Sc3PtGa3Si2 (scandium platinum gallium silicide) in P-62m was studied in GGA-PBEsol, where its unit cell volume equals 149.4 Å³ and its number of formula units Z equals 1.